Computed values

FeHfP (Pnma) was studied in GGA-PBEsol, where its total spin moment equals 0.00 μB/formula unit.
Within r²SCAN, BiGdTe (P4/nmm) is found to have a net moment per formula unit of 0.00 μB.
Within r²SCAN, Cr3Si-type PtMo3 is found to have a net moment per formula unit of 0.00 μB.
Within r²SCAN, Sm3InC (Pm-3m) (remark: 4f moments left out) is found to have a total magnetic moment of 0.00 μB/formula unit.
PbSrRu2O6 (P4mm) was studied in GGA-PBE (remark: another spin order may be lower), where its net moment equals 3.17 μB/formula unit.
zircon-type CrPrO4 was studied in r²SCAN (remark: 4f moments left out), where its magnetic moment equals 0.00 μB/formula unit.
Within r²SCAN, Mo3O7F2 (Ama2) is found to have a total spin moment per formula unit of 0.00 μB.
Within r²SCAN, Co27Mn26Hf (Pm-3m) is found to have a total magnetic moment of 106.63 μB/formula unit.